Within DFT (r2SCAN), BaZn3(BO3)2F2 (space group P-3, No. 147) is found to have an electron occupation of the 2p subshell per oxygen atom of 5.1, an occupied O 2p band center relative to the valence band maximum of -3.00 eV, an electron occupation of the 2p subshell per fluorine atom of 5.8 and an occupied F 2p band center relative to the valence band maximum of -2.80 eV.